{"formula": "Ba3Sc2F12", "sg": "P4/mbm", "case": "electrons", "xc": "r2SCAN + spin-orbit coupling", "remark": "The electrons are so heavy that they may hop rather than move in bands, which the calculation assumes", "peak thermoelectric power factor per relaxation time at room temperature [×10¹⁰ W/(m K² s)]": 3.3, "peak thermoelectric power factor per relaxation time at 600 K [×10¹⁰ W/(m K² s)]": 3.4, "peak thermoelectric power factor per relaxation time at 900 K [×10¹⁰ W/(m K² s)]": 2.9}
{"formula": "perovskite potassium magnesium trifluoride", "sg": "Pm3̄m", "case": "holes in the valence band", "xc": "r2SCAN + spin-orbit coupling", "peak thermoelectric power factor per relaxation time at room temperature [×10¹⁰ W/(m K² s)]": 33, "peak thermoelectric power factor per relaxation time at 600 K [×10¹⁰ W/(m K² s)]": 51, "peak thermoelectric power factor per relaxation time at 900 K [×10¹⁰ W/(m K² s)]": 61}